Al4Ba3Pt4 [Cmcm] was studied in r2SCAN, where its isochoric heat capacity (50 K) equals 125 J/(mol K), its isochoric heat capacity (100 K) equals 190 J/(mol K), its isochoric heat capacity (200 K) equals 243 J/(mol K), its isochoric heat capacity (298 K) equals 258 J/(mol K), its isochoric heat capacity (600 K) equals 271 J/(mol K) and its isochoric heat capacity (1000 K) equals 273 J/(mol K). Within r2SCAN+U, CuMn2O8P2 [P-1] is found to have an isochoric heat capacity (50 K) of 34 J/(mol K), an isochoric heat capacity (100 K) of 95 J/(mol K), an isochoric heat capacity (200 K) of 173 J/(mol K), an isochoric heat capacity (298 K) of 220 J/(mol K), an isochoric heat capacity (600 K) of 285 J/(mol K) and an isochoric heat capacity (1000 K) of 308 J/(mol K). AsBa2LaO6 [Fm-3m] was studied in r2SCAN, where its isochoric heat capacity (50 K) equals 51 J/(mol K), its isochoric heat capacity (100 K) equals 105 J/(mol K), its isochoric heat capacity (200 K) equals 170 J/(mol K), its isochoric heat capacity (298 K) equals 203 J/(mol K), its isochoric heat capacity (600 K) equals 235 J/(mol K) and its isochoric heat capacity (1000 K) equals 244 J/(mol K). Within r2SCAN+rVV10, AgAlBa2S4 [P2_1/c] is found to have an isochoric heat capacity (50 K) of 71.2 J/(mol K), an isochoric heat capacity (100 K) of 124.0 J/(mol K), an isochoric heat capacity (200 K) of 168.0 J/(mol K), an isochoric heat capacity (298 K) of 183.2 J/(mol K), an isochoric heat capacity (600 K) of 195.2 J/(mol K) and an isochoric heat capacity (1000 K) of 197.6 J/(mol K). β-AsLiSe2 was studied in r2SCAN, where its isochoric heat capacity (50 K) equals 35.6 J/(mol K), its isochoric heat capacity (100 K) equals 67.2 J/(mol K), its isochoric heat capacity (200 K) equals 88.8 J/(mol K), its isochoric heat capacity (298 K) equals 94.4 J/(mol K), its isochoric heat capacity (600 K) equals 98.4 J/(mol K) and its isochoric heat capacity (1000 K) equals 99.2 J/(mol K). Within r2SCAN, gamma-copper(II) molybdate (CuMoO4) is found to have an isochoric heat capacity (50 K) of 20.4 J/(mol K), an isochoric heat capacity (100 K) of 51.6 J/(mol K), an isochoric heat capacity (200 K) of 91.2 J/(mol K), an isochoric heat capacity (298 K) of 112.2 J/(mol K), an isochoric heat capacity (600 K) of 136.8 J/(mol K) and an isochoric heat capacity (1000 K) of 144.6 J/(mol K). Within r2SCAN, CoFe12Ge3 [Pm-3m] is found to have an isochoric heat capacity (50 K) of 77 J/(mol K), an isochoric heat capacity (100 K) of 216 J/(mol K), an isochoric heat capacity (200 K) of 334 J/(mol K), an isochoric heat capacity (298 K) of 368 J/(mol K), an isochoric heat capacity (600 K) of 390 J/(mol K) and an isochoric heat capacity (1000 K) of 397 J/(mol K). palladium triphosphide (PdP3) [Im-3] was studied in r2SCAN, where its isochoric heat capacity (50 K) equals 12.8 J/(mol K), its isochoric heat capacity (100 K) equals 40.4 J/(mol K), its isochoric heat capacity (200 K) equals 73.6 J/(mol K), its isochoric heat capacity (298 K) equals 86.0 J/(mol K), its isochoric heat capacity (600 K) equals 96.0 J/(mol K) and its isochoric heat capacity (1000 K) equals 98.4 J/(mol K). spinel CdLu2S4 was studied in r2SCAN, where its isochoric heat capacity (50 K) equals 51.1 J/(mol K), its isochoric heat capacity (100 K) equals 102.2 J/(mol K), its isochoric heat capacity (200 K) equals 147.7 J/(mol K), its isochoric heat capacity (298 K) equals 161.7 J/(mol K), its isochoric heat capacity (600 K) equals 171.5 J/(mol K) and its isochoric heat capacity (1000 K) equals 173.6 J/(mol K). Within r2SCAN, InMg2O6Ta [R3] is found to have an isochoric heat capacity (50 K) of 21 J/(mol K), an isochoric heat capacity (100 K) of 66 J/(mol K), an isochoric heat capacity (200 K) of 146 J/(mol K), an isochoric heat capacity (298 K) of 188 J/(mol K), an isochoric heat capacity (600 K) of 231 J/(mol K) and an isochoric heat capacity (1000 K) of 242 J/(mol K). Within r2SCAN, Gd2Hf2O5S2 [I4/mmm] is found to have an isochoric heat capacity (50 K) of 48 J/(mol K), an isochoric heat capacity (100 K) of 120 J/(mol K), an isochoric heat capacity (200 K) of 195 J/(mol K), an isochoric heat capacity (298 K) of 228 J/(mol K), an isochoric heat capacity (600 K) of 260 J/(mol K) and an isochoric heat capacity (1000 K) of 268 J/(mol K). Within r2SCAN, ZrMn6Sn6 [P6/mmm] is found to have an isochoric heat capacity (50 K) of 117 J/(mol K), an isochoric heat capacity (100 K) of 231 J/(mol K), an isochoric heat capacity (200 K) of 295 J/(mol K), an isochoric heat capacity (298 K) of 311 J/(mol K), an isochoric heat capacity (600 K) of 321 J/(mol K) and an isochoric heat capacity (1000 K) of 322 J/(mol K). As4Ca3Sr2 [P2_1/c] was studied in r2SCAN+rVV10, where its isochoric heat capacity (50 K) equals 80.1 J/(mol K), its isochoric heat capacity (100 K) equals 160.2 J/(mol K), its isochoric heat capacity (200 K) equals 204.3 J/(mol K), its isochoric heat capacity (298 K) equals 215.1 J/(mol K), its isochoric heat capacity (600 K) equals 222.3 J/(mol K) and its isochoric heat capacity (1000 K) equals 223.2 J/(mol K). Within r2SCAN, silver trifluoride (AgF3) [Pnma] is found to have an isochoric heat capacity (50 K) of 21.2 J/(mol K), an isochoric heat capacity (100 K) of 49.2 J/(mol K), an isochoric heat capacity (200 K) of 76.4 J/(mol K), an isochoric heat capacity (298 K) of 87.2 J/(mol K), an isochoric heat capacity (600 K) of 96.4 J/(mol K) and an isochoric heat capacity (1000 K) of 98.4 J/(mol K). Within r2SCAN, Cs2NaMn(CN)6 [P21/c] is found to have an isochoric heat capacity (50 K) of 107 J/(mol K), an isochoric heat capacity (100 K) of 179 J/(mol K), an isochoric heat capacity (200 K) of 266 J/(mol K), an isochoric heat capacity (298 K) of 304 J/(mol K), an isochoric heat capacity (600 K) of 344 J/(mol K) and an isochoric heat capacity (1000 K) of 368 J/(mol K). Within r2SCAN, CaHfO7Si2 [C2] is found to have an isochoric heat capacity (50 K) of 25 J/(mol K), an isochoric heat capacity (100 K) of 72 J/(mol K), an isochoric heat capacity (200 K) of 142 J/(mol K), an isochoric heat capacity (298 K) of 185 J/(mol K), an isochoric heat capacity (600 K) of 241 J/(mol K) and an isochoric heat capacity (1000 K) of 261 J/(mol K).